Simulation summary

r2SCAN predicts that PdZrHf2 (space group P4/mmm) has a per-atom electron population of the occupied Hf(5d) states of 2.9, a DOS-weighted average of E − E_F over occupied Hf 5d states of -1.86 eV, a per-atom electron population of the occupied Zr(4d) states of 3.2, a DOS-weighted average of E − E_F over occupied Zr 4d states of -1.38 eV, a per-atom electron population of the occupied Pd(4d) states of 9.2 and a DOS-weighted average of E − E_F over occupied Pd 4d states of -4.00 eV.

r2SCAN predicts that Ga3Ni4MgLa2 (space group P-4m2) has a bulk modulus of 95 GPa.

r2SCAN predicts that MgPbF6 (space group R-3) has a band gap pressure coefficient of 11.3 meV/GPa, a computed hydrostatic deformation potential of the gap (dE_g/dlnV) of -0.22 eV, a computed volume deformation potential of the minimum direct band gap of -0.62 eV and a bulk modulus −V(∂P/∂V) of 19.7 GPa.

r2SCAN predicts that Ni2PrP2 (space group I4/mmm) has a shear modulus G of 84.0 GPa, a Young's modulus of 207 GPa, a Poisson's ratio of 0.24, a theoretical density of 7.08 g/cc, a bulk modulus −V(∂P/∂V) of 128 GPa and an elastic anisotropy index Aᵁ of 0.51.